DFT results

Na2HPO3 (P21/c) by r²SCAN -> heat capacity Cv at 50 K 23.1 J/(mol K), heat capacity Cv at 100 K 60.9 J/(mol K), heat capacity Cv at 200 K 96.6 J/(mol K), heat capacity Cv at 298 K 115.5 J/(mol K), heat capacity Cv at 600 K 146.3 J/(mol K), heat capacity Cv at 1000 K 161.0 J/(mol K)
Fe5Ni6Ga (Immm) by r²SCAN -> energy above the convex hull 16 meV per atom, cohesive energy 4.65 eV per atom, D(EF) 0.56 per eV per atom, bare Sommerfeld coefficient 15.7 mJ/(mol K²), ρ 8.56 g/cc
OsSeTe (P213), element: Te by PBEsol, harmonic, at constant volume -> harmonic Cv(298 K) from PBEsol 70.2 J/(mol K)
ordered LaAs0.75Sb0.25 (Cmmm) by PBEsol -> lowest optical phonon frequency at Γ (imaginary shown as negative) 71.40 cm⁻¹, linear CTE α_avg (300 K) 10.36 10⁻⁶/K, heat-capacity-weighted average of the mode Grüneisen parameters at room temperature 1.537, heat capacity at constant pressure (300 K) 49.38 J/(mol K), S(298.15 K) 80.38 J/(mol K)